Calculated properties

| Formula | Symmetry | Method | Result |
|---|---|---|---|
| AuCs$_6$Br$_2$Cl$_3$ | C2/m, monoclinic | r2SCAN+rVV10 | volume of the unit cell 1055 Å³; number of atoms in the cell 24 |
| BaS$_2$ | C2/c, monoclinic | r2SCAN+rVV10 | volume of the unit cell (12 atoms) 350.4 Å³; volume per atom 29.20 Å³ |
| Ga$_4$As$_3$P | P-43m, cubic | r²SCAN | volume of the unit cell 177.0 Å³; number of formula units Z 1 |
| tetrataenite (FeNi) | - | PBE | volume of the unit cell (Z = 1) 22.94 Å³; volume per atom 11.47 Å³ |
| Y2Ge2O7 | C2/m | mBEEF | volume of the unit cell (Z = 2) 310.2 Å³ |
| PtF3 | R-3c | PET-OMat-S (machine-learned potential) | volume of the unit cell (hexagonal axes, 24 atoms) 341.4 Å³ |
| Ag$_3$Sr | Pmmn, orthorhombic | LDA | volume of the unit cell 176.3 Å³; number of atoms in the cell 8 |
| Pd$_2$PtTe$_3$Se$_3$ | R3, rhombohedral | rev-vdW-DF2 | volume of the unit cell (hexagonal axes) 603.0 Å³; number of formula units Z 3 |
| Ir$_3$PtGe$_4$ | Pm, monoclinic | PBEsol | volume of the unit cell 124.5 Å³; number of atoms in the cell 8 |
| NbTaMo$_2$O$_8$ | Cmm2, orthorhombic | PBE | volume of the unit cell 278.4 Å³; number of atoms in the cell 24; volume per atom 11.60 Å³ |
| CeSrLi$_2$F$_8$ | I-4, tetragonal | r²SCAN | volume of the unit cell 313.9 Å³; number of formula units Z 2; volume per atom 13.08 Å³ |
| GaAl$_2$Co$_3$Mn$_3$Ta$_3$ | Imm2, orthorhombic | PBEsol | volume of the unit cell 304.1 Å³; number of formula units Z 2 |
| TeSeO$_4$ | C222$_1$, orthorhombic | r²SCAN | volume of the unit cell (Z = 4) 344.8 Å³ |
| Mo$_2$Si | P-62m, hexagonal | OFR2 | volume of the unit cell 129.7 Å³; number of formula units Z 3; volume per atom 14.41 Å³ |
| LaSO | I4/mmm, tetragonal | r²SCAN | volume of the unit cell 246.6 Å³; number of atoms in the cell 12 |
| beta-Si$_3$N$_4$ | P6$_3$/m, hexagonal | PET-MAD-S 1.6+D3(BJ) (machine-learned potential) | volume of the unit cell (14 atoms) 144.4 Å³ |
| rhombohedral GeTe | - | PBEsol | volume of the unit cell (hexagonal axes, Z = 3) 157.2 Å³; volume per atom 26.21 Å³ |
| TiZrGe$_2$ | Pmmn, orthorhombic | PBEsol | volume of the unit cell 137.5 Å³; number of atoms in the cell 8 |
| TaWCrC | P3m1 | PBE | volume of the unit cell 210.1 Å³; number of atoms in the cell 16 |
| B3 BeTe | - | r²SCAN | volume of the unit cell 181.6 Å³; number of atoms in the cell 8 |
| Si$_3$B$_4$O$_{12}$ | I-43d, cubic | r²SCAN | volume of the unit cell (76 atoms) 1053 Å³ |
| Ru3Ni5 | Cmmm | r²SCAN | volume of the unit cell (16 atoms) 187.1 Å³ |
| ZnAu$_2$Sb | C2/m, monoclinic | r²SCAN | volume of the unit cell (Z = 2) 157.9 Å³ |
| Mo$_3$SnS$_2$Se$_6$ | P-6m2, hexagonal | r2SCAN+D3(BJ) | volume of the unit cell (12 atoms) 250.9 Å³; volume per atom 20.91 Å³ |
| C$_{15}$H$_{20}$Cl$_2$NRh | P2$_1$/m, monoclinic | r2SCAN+rVV10 | volume of the unit cell (Z = 2) 730.9 Å³ |
| TaCoSi$_2$ | Pmmm, orthorhombic | PET-OMat-S (machine-learned potential) | volume of the unit cell (Z = 1) 53.40 Å³ |
| Co$_2$HfGe$_2$ | I4/mmm, tetragonal | r²SCAN | volume of the unit cell 141.6 Å³; number of atoms in the cell 10 |
| FeNiTi2O6 | R3 | r²SCAN | volume of the unit cell (hexagonal axes, 30 atoms) 305.5 Å³ |
| In$_6$GeS | P-6m2, hexagonal | LDA | volume of the unit cell 230.1 Å³; number of formula units Z 1 |
| Ga$_5$P$_2$As$_2$Sb | R3m, rhombohedral | GFN1-xTB (tight binding) | volume of the unit cell (hexagonal axes) 729.4 Å³; number of formula units Z 3; volume per atom 24.31 Å³ |
| Ni$_8$Ir | I4/mmm, tetragonal | HSE06 | volume of the unit cell (18 atoms) 211.0 Å³; volume per atom 11.72 Å³ |
| PbGeO$_4$ | Pnc2, orthorhombic | TM | volume of the unit cell (12 atoms) 139.0 Å³ |